Calculated properties

LaSc2O4I (space group P4/mmm) was studied in r2SCAN meta-GGA, where its crystallographic density Dx equals 5.053 g/cm³, its mean nearest-neighbour (NN) spacing equals 2.309 Å, its a-axis lattice constant equals 3.864 Å, its lattice constant c equals 9.236 Å and its avg. NN distance at the Sc site (4 neighbors) equals 2.067 Å.

cubic ordered InAs0.25P0.75 (space group Pm-3m) (uniaxial strain ε = +1% along [110]) was studied in r2SCAN meta-GGA, where its crystallographic density Dx equals 6.083 g/cm³, its mean nearest-neighbour (NN) spacing equals 2.769 Å, its shortest In–neighbor distance in the first coordination shell equals 2.769 Å, its maximum first-shell bond length around indium equals 2.780 Å and its ⟨ε⊥⟩ equals -0.304 %.

hexagonal Y3Co2Sn4 (space group P-6) was studied in r2SCAN meta-GGA, where its crystallographic density Dx equals 7.368 g/cm³, its mean nearest-neighbour (NN) spacing equals 2.823 Å, its a-axis lattice constant equals 7.366 Å, its lattice constant c equals 4.122 Å and its mean first-shell distance at the Sn site equals 2.942 Å.

Within r2SCAN meta-GGA, orthorhombic NaCuSn2 (space group Cmcm) is found to have a crystallographic density Dx of 5.65 g/cm³, an energy above the convex hull of competing phases of 90 meV atom⁻¹, an E_coh per atom of 2.93 eV/atom and a total density of states (TDOS) at EF of 0.36 per eV per atom.